Formula  Symmetry  Theory  Remark  Total magnetic moment per formula unit [μB]
Co2NiAgAl4  Pmm2, #25  HISS  another spin order may be lower  2.80
güggenite (Cu2MgO3)  -  r2SCAN+U  -  0.00
KWO3  Pn-3  r2SCAN+rVV10  -  0.00
Sc2Pt5Ga  Cmmm, #65  r2SCAN  -  0.00
Zr2FeHg  P4/mmm, #123  MN12-SX  another spin order may be lower  0.64
WC-type NbN  P-6m2, #187  r2SCAN  -  0.00
TlOsO3  P63/mmc, #194  r2SCAN  -  0.00
Cd3(BO3)2  Pnnm, #58  r2SCAN  -  0.00
BaIn2As2  P63/mmc, #194  r2SCAN+rVV10  -  0.00
TiCu3Al  R-3m, #166  r2SCAN  -  1.13
K3Fe2O4  Fdd2, #43  r2SCAN+U  -  1.00
ScNbP  Pnma, #62  LDA  -  0.00
Li2CdGeTe4  I-4  r2SCAN+rVV10  -  0.00
SmPd4Ag5  P4/mmm, #123  r2SCAN  4f moments left out  0.00
Tl2RaO4  Fd-3m, #227  r2SCAN  -  0.00
Cs5SeI3  P63cm  r2SCAN+rVV10  -  0.00